crystal; space group; system; functional; remark; result
VWTa2; P4/mmm, tetragonal; -; DFT (PBEsol); -; "lowest zone-center optical phonon frequency (negative if imaginary) 103.9 1/cm; phonon resistivity ρph perpendicular to c at T = 300 K 11.98 μΩ-cm; phonon-limited resistivity along the c axis at 300 K 11.91 μΩ-cm; electron-phonon interaction constant lambda 0.689; mean free path of electrons at 300 K 4.747 nm"
Ni4Co7Fe; P-1, triclinic; -; r2SCAN meta-GGA; -; V/N 10.9 Å³/atom
cubic TaC(100)/enargite-type Cu3PSe4(010); -; -; r2SCAN+rVV10; -; "minimum atom–atom distance between film and substrate 1.96 Å; dipole potential step across the interface -1.12 eV"
HfGd2N3; P-3m1, trigonal; -; r2SCAN meta-GGA; -; "abs(CQ) for Hf 545 MHz; highest zero-field quadrupole resonance frequency of the Hf nuclei 117 MHz"
Nb2SeSBr2; Imm2, orthorhombic; -; r2SCAN meta-GGA; -; "nearest-neighbour Nb–S distance 2.37 Å; nearest-neighbour Nb–Se distance 2.52 Å; nearest-neighbour Nb–Br distance 2.81 Å"
ScY3C2; C2/m, monoclinic; -; r2SCAN+rVV10; -; elastic modulus c46 -22.3 GPa
ordered ZnSn0.5Si0.5N2; I-4, tetragonal; -; mBEEF; -; V/N 11.9 Å³/atom
AlGaZn3Se6; R3, rhombohedral; Mg substituting for Al; r2SCAN with HSE06 band edges; further charges may be stable; emission linewidth at 300 K for electron capture by the 0 charge state 0.38 eV
Sb4O5Cl2; P2_1/c, monoclinic; hole-type charge carriers; r2SCAN + SOC; -; "Seebeck coefficient (1e+18 cm⁻³ doping, 300 K) 428 μV K⁻¹; Seebeck coefficient (1e+19 cm⁻³ doping, 300 K) 236 μV K⁻¹; Seebeck coefficient (1e+20 cm⁻³ doping, 300 K) 86 μV K⁻¹; Seebeck coefficient (1e+21 cm⁻³ doping, 300 K) 56 μV K⁻¹"
C12H13BrO3; P21; -; r2SCAN+rVV10; -; effective mass of electrons 7.00 m_e
Sn7Fe5; I4mm, tetragonal; -; r2SCAN meta-GGA; -; calculated band gap in the presence of spin-orbit coupling 0.00 eV
IrRhBaB2; I-4m2, tetragonal; -; r2SCAN meta-GGA; -; DOS at the Fermi level (SOC included) 0.21 per eV per atom